| Compound | Space group | Theory | Result |
|---|---|---|---|
| Ba2TiSnO6 | Fm-3m | r²SCAN | volume of the conventional unit cell (Z = 4) 536.0 Å³ |
| shcherbinaite (vanadium pentoxide) | - | r²SCAN+rVV10 | cell volume 172.6 Å³; number of formula units Z 2; volume per atom 12.33 Å³ |
| RhBaRbF$_{6}$ | F$\bar{4}$3m | GGA-PBEsol | unit cell volume 554.0 Å³; number of formula units Z 4 |
| NbYN$_{2}$ | Pnma | SevenNet-0 (machine-learned potential) | cell volume (Z = 4) 205.9 Å³ |
| W4RuRhAl6 | P-3m1 | PET-OMat-S (machine-learned potential) | unit cell volume 175.2 Å³; number of atoms in the cell 12 |
| KCsF$_{2}$ | P4/mmm | GGA-PBEsol | unit cell volume 93.02 Å³; number of formula units Z 1 |
| Sr2HfGeO6 | C2/m | HSE06+D3 | unit cell volume 239.6 Å³; number of formula units Z 2; volume per atom 11.98 Å³ |
| Sr2MgReO6 | Fm-3m | GGA-PBE | cell volume V 506.8 Å³; number of formula units Z 4; volume per atom 12.67 Å³ |
| MnFeAl10 | P312 | r²SCAN | volume of the conventional unit cell 177.1 Å³; number of atoms in the cell 12 |
| WMoZr$_{2}$Ge$_{4}$Si$_{4}$ | C222 | r²SCAN | unit-cell volume 383.7 Å³; number of formula units Z 2; volume per atom 15.99 Å³ |
| Pb$_{5}$SSe$_{2}$Te$_{2}$ | R3m | MACE-MPA-0 (machine-learned potential) | unit cell volume (hexagonal axes) 1897 Å³; number of atoms in the cell 60; volume per atom 31.61 Å³ |
| Zn$_{3}$Mo$_{2}$Ge | P4$_{1}$32 | r²SCAN | volume of the conventional unit cell 335.3 Å³; number of atoms in the cell 24; volume per atom 13.97 Å³ |
| indium monosulfide | P6$_{3}$/mmc | HSE06+D3 | volume of the conventional unit cell 216.2 Å³; number of formula units Z 4; volume per atom 27.03 Å³ |
| Ni$_{2}$IrSc$_{4}$ | R$\bar{3}$m | GGA-PBEsol | volume of the unit cell (hexagonal axes) 365.3 Å³; number of atoms in the cell 21 |
| hexagonal WSi2 | P6222 | GGA-PBEsol | unit cell volume 119.7 Å³; number of formula units Z 3 |
| RuCo | P4/mmm | GGA-PBE | unit-cell volume 24.41 Å³; number of formula units Z 1; volume per atom 12.20 Å³ |